compound; space group; functional; bulk resistivity at room temperature [micro-ohm cm]
Zr6N5; C2/m; r2SCAN; 42.0
La3As2Te; P-3m1; PBEsol + spin-orbit coupling; 24.0
Zn3Ni2Ge; Fd-3m; r2SCAN; 17.0
HfNi2Sb; P6_3/mmc; r2SCAN; 47.0